With Boltzmann equation in the hybrid HSE06, we obtain for BaNb2O6Ti2 in I4/mmm (temperature: 300) a mean relative phonon linewidth at 300 K (BTE, HSE06) of 1.67 % and a wave-like tunneling fraction of κ_L at 300 K from the Boltzmann transport equation with HSE06 of 6.01 %.